First-principles data

r²SCAN run on TiVC (P3m1) finished: formation energy = -0.60 eV per atom
PBEsol run on Sn2Mg2SeTe3 (R-3m) finished: formation energy = -0.61 eV per atom
r²SCAN run on Ga14AlCrO24 (P1) finished: formation energy = -2.18 eV per atom
HSE06 run on tetragonal KCsAl2Si2 (P4mm, no. 99) (remark: doubtful: it includes the strain energy of another functional's geometry) finished: formation energy = -0.08 eV per atom